Ni2HfO4 (space group Fd-3m) was studied in r2SCAN+U, where its cell volume V equals 629.4 Å³ and its number of formula units Z equals 8.